Simulation summary

Compound; Space group; Theory; Remark; Result
C14 NbMn2; -; PBE0; -; "unit-cell volume 196.8 Å³; number of formula units Z 4"
monoclinic Br2Cl3F3; Cm, no. 8; DFT-LDA; doubtful: it relaxed to a cell whose proportions differ from the given one's by over 8%; unit-cell volume (Z = 2) 313.8 Å³